| formula | space group | method | calculated energy gap [eV] |
|---|---|---|---|
| HgCd4S5 | R3m | HSE | 1.54 |